Computed values

ordered Ba<sub>0.25</sub>Sr<sub>0.25</sub>Ca<sub>0.5</sub> (Cmcm, orthorhombic) by r²SCAN → elastic tensor component C<sub>44</sub> 6.5 GPa, elastic tensor component C<sub>55</sub> 8.1 GPa, elastic tensor component C<sub>66</sub> 8.1 GPa